Computed values

We ran r2SCAN+rVV10 on F-43m BeSe(110) on Amm2 BaTiO3(100) and found that its interface separation energy is 0.554 J/m2, its shortest nearest-neighbor distance across the interface is 1.49 Å and its potential step due to the interface dipole is 0.448 eV.
We ran SevenNet-0 (machine-learned potential) on ScGa2AlN4 [Pmm2, No. 25] and found that its V/N is 12.1 Å^3/atom.
We ran optB88-vdW on an ultrathin sheet of PtSSe [P-3m1, No. 164] (N = 4 layers) and found that its surface ionisation energy is 5.55 eV.
We ran r2SCAN+rVV10 on potassium hexabromoniobate(IV) [P21/c, No. 14] and found that its absolute value of the nuclear quadrupole coupling constant of niobium is 89.1 MHz and its highest-frequency Nb NQR line is 13.6 MHz.
When a cubic ZrO2(111)/rhombohedral SnSb2Te4(0001) stack is calculated with r2SCAN+rVV10 with HSE06 band edges, the valence band discontinuity ΔEv (positive if higher in ZrO2) is -2.60 eV and the conduction band discontinuity ΔEc (positive if higher in ZrO2) is 2.18 eV.
We ran r2SCAN+rVV10 on NaZn4Ga [P-6m2, No. 187] and found that its V/N is 17.0 Å^3/atom.
We ran DFT (LDA) on carbon diselenide [Cmce, No. 64] (at a pressure of 4 GPa) and found that its directional harmonic mean hole mass ⟨1/mh*⟩⁻¹ is 0.356 mₑ, its Hill-averaged shear modulus GH is 12.25 GPa, its VRH Young's modulus is 32.42 GPa and its Poisson's ratio (Hill) is 0.323.
We ran r2SCAN+rVV10 on CsNaSr2Cl6 [R3, No. 146] and found that its average net Bader charge per Cs atom is 0.87 e, its average net Bader charge per Na atom is 0.90 e, its average net Bader charge per Sr atom is 1.63 e and its average net Bader charge per Cl atom is -0.84 e.
We ran DFT-r2SCAN on Ba2ZnSbO6 [R-3m, No. 166] and found that its 5p orbital population per Ba atom (occupied states) is 5.9, its DOS-weighted average of E − E_VBM over occupied Ba 5p states is -10.52 eV, its 3d orbital population per Zn atom (occupied states) is 9.8, its DOS-weighted average of E − E_VBM over occupied Zn 3d states is -4.95 eV, its 5s orbital population per Sb atom (occupied states) is 0.7 and its DOS-weighted average of E − E_VBM over occupied Sb 5s states is -7.43 eV.
When BaBi6O4(PO4)4 [P-1] is calculated with DFT-r2SCAN, the rms displacement of Ba along the a axis at 298 K is 0.087 Å, the rms displacement of Ba along the b axis at 298 K is 0.098 Å, the square root of the c-axis mean-square displacement (MSD) of Ba at 298 K is 0.099 Å, the rms displacement of Bi along the a axis at 298 K is 0.089 Å, the rms displacement of Bi along the b axis at 298 K is 0.089 Å and the square root of the c-axis mean-square displacement (MSD) of Bi at 298 K is 0.102 Å.
When Ba2LaCu2NbO8 [I4/mcm, No. 140] is calculated with DFT-r2SCAN, the magnetic moment is 0.00 μ_B/atom.
When C12H6Se6 [C2/c] (at 8 GPa) is calculated with PET-OMat-S+D3(BJ) (machine-learned potential) (remark: without LO-TO splitting), the top zone-centre optical mode is 3207 cm⁻¹.
When Sr2ScVO6 [Fm-3m, No. 225] is calculated with DFT-HSE06, the electronic dielectric constant is 5.06, the refractive index (RI) is 2.25, the birefringence Δn is 0.000, the optical reflectivity at photon energies below Eg is 0.148 and the electronic polarizability is 16.8 Å³ per formula unit.
We ran DFT-r2SCAN on KSmP2S6 [P21, No. 4] and found that its maximum Pockels coefficient r_max is 1.40 pm/V, its largest product of the cubed refractive index and the Pockels coefficient is 14.7 pm/V and its maximum electro-optic figure of merit n³r/ε (ε along the field) is 1.77 pm/V.
When n-type conduction in C12H10Br4Hg2N4 [P-1, No. 2] is calculated with HSE06 + SOC, the S (900 K, doping 1e+18 cm⁻³) is -730 μV K⁻¹, the S (900 K, doping 1e+19 cm⁻³) is -532 μV K⁻¹, the S (900 K, doping 1e+20 cm⁻³) is -332 μV K⁻¹ and the S (900 K, doping 1e+21 cm⁻³) is -120 μV K⁻¹.
We ran DFT-r2SCAN on Sr4Zr4O11 [Pm, No. 6] and found that its stiffness matrix element C11 is 257 GPa, its stiffness matrix element C12 is 85.4 GPa, its stiffness matrix element C13 is 101 GPa, its stiffness matrix element C22 is 213 GPa, its stiffness matrix element C23 is 80.2 GPa and its stiffness matrix element C33 is 266 GPa.
When Hf3NbC2N2 [R-3m, No. 166] is calculated with DFT-r2SCAN, the 5d orbital population per Hf atom (occupied states) is 2.5, the EF-referenced center of mass of the occupied Hf 5d partial DOS is -4.71 eV, the 4d orbital population per Nb atom (occupied states) is 3.8, the EF-referenced center of mass of the occupied Nb 4d partial DOS is -4.13 eV, the 2p orbital population per C atom (occupied states) is 3.3 and the EF-referenced center of mass of the occupied C 2p partial DOS is -4.18 eV.
When Se vacancy in Ag2InBSe4 [I-4] (in the growth that favours it most) is calculated with r2SCAN with HSE06 band edges (remark: further charges may be stable), the defect formation energy at the valence band maximum (q = +2) is 0.89 eV and the defect formation energy at the valence band maximum (q = 0) is 1.59 eV.
We ran r2SCAN+rVV10 on the (11-20) face of MgZn4Se5 [P3m1, No. 156] and found that its surface ionisation energy is 6.04 eV.
When n-type conduction in NaBS2O8 [P2/c, No. 13] is calculated with r2SCAN + SOC, the maximum power factor per unit relaxation time (PF/τ) at 300 K is 3.2 ×10¹⁰ W/(m K² s), the maximum power factor per unit relaxation time (PF/τ) at 600 K is 8.9 ×10¹⁰ W/(m K² s) and the maximum power factor per unit relaxation time (PF/τ) at 900 K is 16 ×10¹⁰ W/(m K² s).
We ran MS1 on zirconia [Pca21, No. 29] (biaxially strained by -1.5% in the (010) plane) (remark: doubtful) and found that its conduction-band effective mass is 1.89 mₑ.
We ran DD-RSH-CAM on interstitial H in Sr6ZrO8 [Fm-3m] and found that its (1+/1−) level relative to the valence band maximum is 5.08 eV and its (1+/1−) level's depth below the conduction band minimum is 1.84 eV.
We ran r2SCAN with HSE06 band edges on an As antisite on the Ti site in titanium pyroarsenate [C2/c, No. 15] (remark: further charges may be stable) and found that its luminescence band width at 300 K for capture of a hole by the defect with charge -1 is 0.67 eV.
We ran PET-OMat-S (machine-learned potential) on a neutral interstitial C atom in Sr2CuNi3Sb4 [P-4m2, No. 115] (supercell size: 30 atoms, reference: pure elements) and found that its E_f is 2.53 eV.